DFT results

## MoRu5 [P-62m]
hybrid DFT (HSE06) results
unit cell volume (6 atoms): 81.24 Å³